First-principles data

With PBEsol, we obtain for L12 Fe$_3$Pt (Pm-3m) a net magnetization of 2.0 μ_B/atom. When it is measured, the saturation moment per atom is 2.2 μB (Cu3Au (L1_2) type, ordered, extrapolated to 0 K, magnetization).

With HSE06, we obtain for orthorhombic Sn$_2$GeSi (Ama2) a theoretical electronic band gap of 0.0 eV.